When Zn2Ge2SbP3 (C2) is calculated with DFT (PBEsol), the unit cell volume is 344.6 Å³ and the number of formula units Z is 2.
When KPb2Mg2V3O12 (I41/acd) is calculated with r²SCAN+U, the cell volume (160 atoms) is 2125 Å³.
We ran HSE06+D3 on WMoS4 (P-6m2) and found that its volume of the conventional unit cell is 101.0 Å³ and its number of formula units Z is 1.
We ran r2SCAN meta-GGA on Pd8Ni3Pt (P1) and found that its cell volume V is 170.5 Å³ and its number of formula units Z is 1.
When SnGe2SiSe7S (P1) is calculated with HSE06 hybrid DFT, the cell volume V is 346.3 Å³, the number of formula units Z is 1 and the volume per atom is 28.86 Å³.
We ran SevenNet-0 (machine-learned potential) on ramsdellite titania (Pnma) and found that its cell volume V (12 atoms) is 141.6 Å³ and its volume per atom is 11.80 Å³.
When Li2CaI4 (C2/m) is calculated with SevenNet-0 (machine-learned potential), the cell volume is 531.4 Å³ and the number of formula units Z is 2.
We ran rev-vdW-DF2 on hcp metallic rhodium (P63/mmc) and found that its unit cell volume (2 atoms) is 27.68 Å³.
We ran r2SCAN meta-GGA on Zr5SeS3 (Cm) and found that its volume of the unit cell is 376.7 Å³ and its number of atoms in the cell is 18.
We ran r²SCAN+U on low-temperature monoclinic Sr3Cr2O8 and found that its unit cell volume (52 atoms) is 722.3 Å³.
We ran r²SCAN+rVV10 on NbReS2Br2 (Imm2) and found that its unit cell volume (Z = 4) is 502.3 Å³ and its volume per atom is 20.93 Å³.
When CaZrIr2 (P4/mmm) is calculated with HSE06 hybrid DFT, the unit cell volume is 74.86 Å³ and the number of formula units Z is 1.
When AuNiPdSn (P3m1) is calculated with PET-OMat-S (machine-learned potential), the cell volume is 74.49 Å³ and the number of formula units Z is 1.
We ran r²SCAN+rVV10 on GaAlSb2 (P-4m2) and found that its unit cell volume is 115.8 Å³ and its number of atoms in the cell is 4.
When Li2MgSiSe4 (Pmn21) is calculated with r2SCAN meta-GGA, the conventional cell volume is 377.4 Å³, the number of atoms in the cell is 16 and the volume per atom is 23.59 Å³.
We ran DFT (PBEsol) on Ba2Mg4BiAs3 (Cm) and found that its unit cell volume (20 atoms) is 561.6 Å³.